SnCoMgO4 in Pnma, No. 62; PBE+U (remark: another spin order may be lower); total magnetic moment: 3.00 μB/formula unit
ZnAg4S3 in P-1, No. 2; r2SCAN+rVV10; magnetic moment: 0.00 μB per formula unit
MnCuCs2Se4 in Fddd, No. 70; r2SCAN+rVV10; net magnetic moment: 2.0 μB per formula unit
Ni2Co3Fe in Amm2, No. 38; HSE (remark: another spin order may be lower); net moment per formula unit: 10.18 μB
AlAgSiS4 in I-4, No. 82; HSE; magnetic moment: 0.00 μB/formula unit
HfZn2O4 in C2/m, No. 12; r2SCAN+rVV10; total spin moment: 0.00 μB per formula unit
trifluoroborane (BF3) in P4_12_12, No. 92; r2SCAN+rVV10; net magnetic moment: 0.00 μB per formula unit
orthorhombic vanadium(III) orthophosphate in Cmcm, No. 63; r2SCAN+U; net magnetic moment: 0.00 μB per formula unit
Fe2NbB4 in Immm, No. 71; r²SCAN; total magnetic moment per formula unit: 0.00 μB
GaSr3Na3P4 in P6_3mc, No. 186; r2SCAN+rVV10; magnetic moment: 0.00 μB/formula unit
MnCrOF2 in Ibca; r2SCAN+U; magnetic moment: 0.00 μB per formula unit
RhErGeH in Pnma, No. 62; r²SCAN (remark: 4f moments left out); magnetic moment per formula unit: 0.00 μB
CdMg5Te2O12 in P3_1, No. 144; r²SCAN; total magnetic moment: 0.00 μB per formula unit
Mn2RbF6 in Imma, No. 74; r2SCAN+U; magnetic moment: 9.0 μB/formula unit
Fe3Pt2 in I4/mmm; r2SCAN+rVV10; net magnetic moment per formula unit: 9.39 μB
ScSb2 in P4/nmm; r2SCAN+rVV10; magnetic moment: 0.00 μB/formula unit
GaAu2Pt4Ni26Ge30B in Pm, No. 6; r²SCAN; magnetic moment: 0.00 μB per formula unit
platinum(IV) sulfide (PtS2) in P-3m1, No. 164; HSE06+D3; total magnetic moment per formula unit: 0.00 μB
PtBaSbH in P3m1, No. 156; r2SCAN+rVV10; magnetic moment: 0.00 μB per formula unit
Cu12Cd6Sb2Si5Te11S12 in P1; r2SCANh; net moment per formula unit: 0.00 μB
Sn2InAu2Si3 in Pmma, No. 51; r²SCAN; magnetic moment: 0.00 μB/formula unit
CuC2N2S2 in P-1, No. 2; GGA-PBEsol (remark: not the ground state; doubtful: the run may have ended in a false, metastable or unconverged electronic or spin state); magnetic moment: 0.00 μB/formula unit
Fe3CaC in Pm-3m, No. 221; r²SCAN; magnetic moment: 0.00 μB per formula unit
RuBiO3F2 in C2/c, No. 15; r²SCAN; total magnetic moment: 0.00 μB/formula unit
SrRuO3 in Imma; LDA; total magnetic moment: 1.58 μB per formula unit
CsScSe2 in P63/mmc; HSE; magnetic moment per formula unit: 0.00 μB
CuAgK2F6 in P2_1/c, No. 14; r2SCAN+U+rVV10; total spin moment: 0.00 μB/formula unit
In3FeSc4 in P4/mmm, No. 123; r2SCAN+rVV10; magnetic moment: 0.50 μB/formula unit
BiMgK in P4/nmm, No. 129; HSE; magnetic moment: 0.00 μB per formula unit
CaAl2Si2-type Mg2BaAs2; r²SCAN; net magnetic moment: 0.00 μB per formula unit
γ-lithium iron dioxide; r2SCAN+U; total spin moment per formula unit: 0.00 μB
Pt4NdB in P6/mmm, No. 191; r2SCAN+rVV10 (remark: 4f moments left out); net magnetic moment: 0.00 μB/formula unit